r2SCAN+U run on Na3Ni(AsO4)(CO3) (space group P21/m) finished: total spin moment per formula unit = 0.00 μB
r2SCAN+rVV10 run on ScB₃S₆ (space group #10) finished: total spin moment per formula unit = 0.00 μB